r²SCAN+rVV10 gives C5H5NO3S (space group P21/c) a unit cell volume of 564.6 Å³ and a number of formula units Z of 4.
r²SCAN predicts that Cs2Mo3O9(SeO3) (space group P63) has a cell volume V of 583.2 Å³, a number of atoms in the cell of 36 and a volume per atom of 16.20 Å³.
PET-OMat-S (machine-learned potential) gives La2ScInN (space group P4/mmm) a unit-cell volume (5 atoms) of 121.3 Å³.
GGA-PBEsol gives KCN5O2 (space group Cc) a volume of the conventional unit cell (Z = 4) of 503.1 Å³.